amorphous Al80Li20 oxide
functional: r²SCAN+rVV10
remark: a learned potential made the glass
material density: 2.90 g cm⁻³

Ni2Er5Te2 (space group Cmcm)
functional: r2SCAN
average interband contribution to Im(ε) in the 800–2500 nm range: 24